1. amorphous In89Sn11 oxide: r2SCAN with HSE06's shift (remark: a learned potential made the glass) refractive index at 633 nm 2.144
2. melt-quenched amorphous In0.52Ga0.23Sn0.19Zn0.06O1.56: r2SCAN with HSE06's shift (remark: a learned potential made the glass) refractive index at 633 nm 2.068
3. melt-quenched amorphous indium zinc tin oxide (Zn/(In+Zn+Sn) = 0.39, Sn/(In+Zn+Sn) = 0.17): r2SCAN with HSE06's shift (remark: a learned potential made the glass) refractive index at 633 nm 2.112
4. melt-quenched amorphous In0.75Si0.13Sn0.12O1.63: r2SCAN with HSE06's shift (remark: a learned potential made the glass) refractive index at 633 nm 2.008
5. amorphous In56Ga29Al15 oxide: r2SCAN with HSE06's shift (remark: a learned potential made the glass) refractive index at 633 nm 1.991
6. melt-quenched amorphous BCNH (atomic ratio B:C:N:H = 35:28:25:12, mass density 3.049 g cm⁻³): r2SCAN with HSE06's shift (remark: a learned potential made the glass; this method failed a lab check: refractive index) refractive index at 633 nm 2.661
7. melt-quenched amorphous Sn0.72Ga0.28O1.86: r2SCAN with HSE06's shift (remark: a learned potential made the glass) refractive index at 633 nm 2.040
8. melt-quenched amorphous SiNH (atomic ratio Si:N:H = 30:32:38, mass density 2.031 g cm⁻³): r2SCAN with HSE06's shift (remark: a learned potential made the glass; this method failed a lab check: refractive index) refractive index at 633 nm 1.831
9. melt-quenched amorphous BNH (atomic ratio B:N:H = 45:29:26, mass density 2.031 g cm⁻³): r2SCAN with HSE06's shift (remark: a learned potential made the glass; this method failed a lab check: refractive index) refractive index at 633 nm 2.151
10. amorphous Zn61Ga23In16 oxide: r2SCAN with HSE06's shift (remark: a learned potential made the glass) refractive index at 633 nm 2.059